B1 AlN, +1% biaxial strain in the (001) plane, other dimensions held by HSE06+BSE → refractive index n at 589 nm with electron-hole interaction 2.406; vs lab value: unstrained AlN (wurtzite, P63mc): refractive index 2.2 (300 K)